DFT results

* monoclinic RbH2PO3S (space group #8): r²SCAN electron mass (at 14° from [10−1]) 0.40 m_e, electron mass (across that direction) 0.48 m_e
* KSmP2S6 (space group P21), at 300 K: r²SCAN lattice thermal conductivity (a) 1.3 W/(m K), lattice thermal conductivity (b) 1.4 W/(m K), lattice thermal conductivity (c) 0.56 W/(m K)
* monoclinic GeSeS (space group #14), selenium on the germanium site (Se(Ge)), at the defect's most favorable μ limit: r2SCAN+rVV10 with HSE06 band edges (remark: further charges may be stable) formation energy with Fermi level at valence band top (charge +2) 0.10 eV, formation energy with Fermi level at valence band top (charge +1) 1.04 eV, formation energy with Fermi level at valence band top (charge 0) 1.50 eV
* trigonal Mn2SiMoC4 (space group #156): PET-OMat-S (machine-learned potential) lowest optical phonon at the zone centre (negative if imaginary) 61.38 cm⁻¹
* monoclinic TcHg2F5 (space group #12): r2SCAN+rVV10 mean Bader basin volume (Hg) 27.0 Å³, mean Bader basin volume (Tc) 11.1 Å³, mean Bader basin volume (F) 14.8 Å³
* hexagonal Zr6SrO2F22 (space group #186), vacant fluorine site (Va(F)), 2a site at (0, 0, 0.31): r2SCAN with HSE06 band edges (remark: The perfect crystal gains by a distortion that a defect or a carrier set off in another calculation, so it is probably unstable at 0 K, and these numbers are for the undistorted form; Its formation energy is below zero at every Fermi level, so either the crystal takes up this defect in bulk, or a competing phase that would limit it isn't listed) emission width at 300 K (hole capture at charge 0) 0.77 eV
* tetragonal NiCo2ScC (space group #123): r²SCAN magnetisation 0.64 T, spin polarisation at Fermi level -31 %
* BiSiTe3 (space group R-3), Te vacancy: r2SCAN+rVV10 with HSE06 band edges (remark: further charges may be stable) zero phonon line (electron capture at charge +2) 0.94 eV, relaxation energy (electron capture at charge +2) 0.77 eV, mean phonon energy (electron capture at charge +2) 10 meV, lower bound on the Huang Rhys factor (electron capture at charge +2) 79.2, classical barrier to nonradiative capture (electron capture at charge +2) 0.01 eV
* rhombohedral Al8Y3Sr (space group #160): r²SCAN states at the Fermi level per eV per atom of its element (Sr 4d) 0.64, states at the Fermi level per eV per atom of its element (Y 4d) 1.11, states at the Fermi level per eV per atom of its element (Al 3p) 0.39
* Mg2Pd3Zn (space group P4/mmm): r²SCAN volume 15.1 Å³ per atom
* Ni5Ga3 on β-Ga2O3(001): r2SCAN with HSE06 band edges (remark: this method failed its lab check) electron barrier 0.92 eV, hole barrier 3.27 eV
* Bi14O16(SeO4)5 (space group C2), Zr on Bi's site, site 4c at 0.03 0.0 0.32, in equilibrium with the phases into which the crystal would decompose: r2SCAN with HSE06 band edges formation energy with Fermi level at valence band top (charge +1) -0.67 eV, formation energy with Fermi level at valence band top (charge 0) 1.88 eV, formation energy with Fermi level at valence band top (charge -1) 3.42 eV
* tetragonal Cu2ZnGeS4(001) on an orthorhombic GeAsSe(001) substrate: r2SCAN+rVV10 with HSE06 band edges valence offset (film less substrate) 1.25 eV, conduction offset (film less substrate) 0.64 eV
* Y3Zr2TaN6 (space group C2/m): r²SCAN states at the Fermi level per eV per atom of its element (Y 4d) 0.26, states at the Fermi level per eV per atom of its element (Zr 4d) 0.46, states at the Fermi level per eV per atom of its element (Ta 5d) 0.81, states at the Fermi level per eV per atom of its element (N 2p) 0.095
* monoclinic ZrGeCl6 (space group #12): r2SCAN+rVV10 mean Bader basin volume (Zr) 11.8 Å³, mean Bader basin volume (Ge) 15.9 Å³, mean Bader basin volume (Cl) 30.1 Å³
* tetragonal Cr2BaAs2 (space group #139): r²SCAN log moment slope with log volume 0.44, hydrostatic bulk modulus 54.6 GPa
* rhombohedral MgSrS2 (space group #166): r2SCAN+rVV10, without spin-orbit coupling, averaged at 300 K, over all directions mean hole mass 0.66 mₑ
* Na2Sn(OH)6 (space group R-3), holes: HSE06 + SOC (remark: The holes are so heavy that they may hop rather than move in bands, which the calculation assumes) highest power factor over relaxation time (300 K) 14 ×10¹⁰ W/(m K² s), highest power factor over relaxation time (600 K) 13 ×10¹⁰ W/(m K² s), highest power factor over relaxation time (900 K) 15 ×10¹⁰ W/(m K² s)
* monoclinic Y6N5 (space group #12): r²SCAN vibrational free energy (50 K) 51 meV/atom, vibrational free energy (100 K) 50 meV/atom, vibrational free energy (200 K) 40 meV/atom, vibrational free energy (298 K) 21 meV/atom, vibrational free energy (600 K) -77 meV/atom, vibrational free energy (1000 K) -264 meV/atom
* Sr6ScAl(BO3)6 (space group R-3), Be on B's site: HSE06 transition level above valence band (+1/-1) 1.39 eV, transition level below conduction band (+1/-1) 5.50 eV
* SmB3O6 (space group C2/c), at 300 K: r²SCAN median free path (heat carriers) 7.7 nm, median speed (heat carriers) 3.4 km/s, median lifetime (heat carriers) 3.3 ps
* orthorhombic SrSb2Te4 (space group #62): r2SCAN+rVV10 volume 34.0 Å³ per atom
* NaLaTi2O6 (space group Pmn21), (210) surface: r²SCAN surface energy 1.13 J/m²
* monoclinic ZnMgTe2 (space group #8): r2SCAN+rVV10 and r2SCAN strongest infrared line 249 cm-1, strongest infrared line's intensity 143 km/mol, total infrared intensity 809 km/mol, highest polar longitudinal frequency 301 cm-1